First-principles data

golden rule with model ε(q) on k·p from HSE with spin-orbit coupling, exact exchange interpolated by composition predicts that GaSb at −1.2% strain has a log10 of the direct electron Auger coefficient Cn of -32.21 cm⁶/s.
evGW0 gives vacancy-ordered double perovskite potassium hexachloropalladate (space group Fm-3m) a calculated band gap of 3.5 eV.
rVV10 predicts that a freestanding sheet of monoclinic ordered Hf<sub>0.5</sub>Ti<sub>0.5</sub>GeTe<sub>4</sub> (space group Cm) (1L) has a cleavage energy of 0.5 J/m².
r²SCAN+rVV10 gives orthorhombic aluminium vanadate (AlVO<sub>4</sub>) (space group Cmcm) a net magnetic moment of 0.0 μB per atom.
r²SCAN+rVV10 predicts that tetragonal AuCuI<sub>2</sub> (space group I-42d) has a density-of-states mass of the electrons of 0.11 mₑ, an electron mass in the lightest direction of 0.12 mₑ, an electron mass in the heaviest direction of 0.13 mₑ, an electrons' distance to the next band at their edge of 1.73 eV, a density-of-states mass of the holes of 1.32 mₑ and a hole mass in the lightest direction of 0.71 mₑ.
r2SCAN predicts that a tetragonal PtNb<sub>4</sub>SiSb<sub>2</sub>(110) slab (space group I4/mcm) has a surface energy of 1.0 J/m².
r2SCAN predicts that tetragonal PtLaSb<sub>2</sub> (space group P4/nmm) has a density of 9.17 g/cm³, an energy above competing phases of 130 meV/atom, a cohesive energy of 4.63 eV/atom and a states at Fermi level of 0.73 per eV per atom.
PBE gives tetragonal manganese(II) metaphosphate (MnP<sub>2</sub>O<sub>6</sub>) (space group I-42m) a density of 1.88 g/cm³, an energy above competing phases of -24 meV/atom and a cohesive energy of 5.29 eV/atom. In experiments on MnP2O6 (amorphous), the density is 2.92 g/cm³ (melt-quenched glass).